| crystal | symmetry | case | method | remark | result |
|---|---|---|---|---|---|
| BaSe2 | C2/c | Ba vacancy, in the growth that favours it most | r2SCAN+rVV10 with HSE06 band edges | further charges may be stable | defect formation energy at the valence band maximum (q = +2) 1.61 eV; defect formation energy at the valence band maximum (q = +1) 1.67 eV; defect formation energy at the valence band maximum (q = 0) 2.19 eV; defect formation energy at the valence band maximum (q = -1) 2.82 eV; defect formation energy at the valence band maximum (q = -2) 3.78 eV |
| Ho3 S6 Tb1 | P2_1/m | Mg on the Tb site, in the growth limit that most favours this defect | r2SCAN with HSE06 band edges | further charges may be stable | defect formation energy at the valence band maximum (q = +1) 1.27 eV; defect formation energy at the valence band maximum (q = -1) 2.03 eV |
| Bi2 O6 Se1 | Ccce | N on the O site, 16i, frac. coords. 0.16 0.18 0.41, atomic μ fixed by the host's decomposition phases | r2SCAN with HSE06 band edges | further charges may be stable | defect formation energy at the valence band maximum (q = +3) -1.05 eV; defect formation energy at the valence band maximum (q = +2) 0.89 eV; defect formation energy at the valence band maximum (q = +1) 2.73 eV; defect formation energy at the valence band maximum (q = 0) 5.23 eV; defect formation energy at the valence band maximum (q = -1) 6.40 eV |
| Mo1 O12 Sc6 | R-3 | N on the O site, 18f site at (0.03, 0.18, 0.88), most favorable growth conditions for the defect | r2SCAN with HSE06 band edges | further charges may be stable | defect formation energy at the valence band maximum (q = +3) -1.99 eV; defect formation energy at the valence band maximum (q = +2) -0.14 eV; defect formation energy at the valence band maximum (q = +1) 1.69 eV; defect formation energy at the valence band maximum (q = 0) 3.71 eV; defect formation energy at the valence band maximum (q = -1) 4.87 eV |
| T2-MgAl2C2 | P-3m1 | N on C's site, in the growth that favours it most | r2SCAN with HSE06 band edges | - | defect formation energy at the valence band maximum (q = +1) -0.40 eV; defect formation energy at the valence band maximum (q = 0) 2.08 eV; defect formation energy at the valence band maximum (q = -1) 5.18 eV |
| ordered Mg0.4Cd0.6Se | I-4m2 | interstitial H, in the growth limit that most favours this defect | r2SCAN+rVV10 with HSE06 band edges | - | defect formation energy at the valence band maximum (q = +1) 0.47 eV; defect formation energy at the valence band maximum (q = -1) 3.79 eV |
| Cl9 In2 Ta3 | C2/m | S on the Cl site, 4g (0, 0.27, 0), in the defect's most favourable growth limit | r2SCAN+rVV10 with HSE06 band edges | further charges may be stable | defect formation energy at the valence band maximum (q = -1) 0.74 eV |
| Ag4 Rb2 S3 | C2/m | Cl on the S site, 4i, frac. coords. 0.36 0 0.46, growth conditions minimizing the defect's E_form | r2SCAN with HSE06 band edges | - | defect formation energy at the valence band maximum (q = +1) 0.59 eV; defect formation energy at the valence band maximum (q = 0) 1.51 eV; defect formation energy at the valence band maximum (q = -1) 2.59 eV |